DFT results

Q: What does DFT-r2SCAN give for trigonal Rb2LiCoH6 in P-3m1?
A: The CV at 50 K is 44 J/(mol K), the CV at 100 K is 69 J/(mol K), the CV at 200 K is 99 J/(mol K), the CV at 298 K is 127 J/(mol K), the CV at 600 K is 187 J/(mol K) and the CV at 1000 K is 220 J/(mol K).